Computed values

Formula & Space group & Method & Remark & Result \\
\hline
NbRh₂ & I4/mmm & TM & - & cell volume V 89.98 Å³; number of atoms in the cell 6 \\
orthorhombic perovskite strontium zirconium oxide & Pnma & SevenNet-0 (machine-learned potential) & - & unit cell volume 286.7 Å³; number of atoms in the cell 20 \\
Ba₂NF & R-3m & GGA-PBEsol & - & unit cell volume (hexagonal axes, 12 atoms) 270.0 Å³ \\
YCoSn₂ & Cmcm & GGA-PBEsol & - & volume of the unit cell 320.1 Å³; number of formula units Z 4 \\
CuSiAsSe & R3m & SevenNet-l3i5 (machine-learned potential) & - & unit cell volume (hexagonal axes) 257.8 Å³; number of formula units Z 3 \\
PbCdSeTe & P2/m & PET-OMat-S (machine-learned potential) & - & cell volume V (Z = 2) 235.9 Å³ \\
MnRu₄Ga₃ & R-3m & GGA-PBEsol & not the ground state & cell volume (hexagonal axes, Z = 3) 315.9 Å³ \\
normal spinel magnesium orthostannate & Fd-3m & r²SCAN & - & unit cell volume (Z = 8) 629.9 Å³; volume per atom 11.25 Å³ \\